formula, symmetry, theory, remark, result
C9H10NO9Sm, "P-1, triclinic", r2SCAN+rVV10, -, layer thickness between outermost nuclei 14.79 Å; layer spacing in the crystal 9.79 Å; shortest contact between layers 1.75 Å
PrHBrCl, "R3m, rhombohedral", r2SCAN+rVV10, 4f levels left out, energy above hull 1 meV/atom; density 4.60 g/cm³